Simulation summary

- Y3GaO (space group Pm-3m): WC unit cell volume (Z = 1) 99.96 Å³
- rock-salt hafnium monocarbide: RPBE unit cell volume 102.7 Å³, number of atoms in the cell 8